{"formula": "BaSrGa2Ge2", "sg": "P4mm", "xc": "PBEsol", "volume of the conventional unit cell [Å³]": 158.9, "number of atoms in the cell": 6}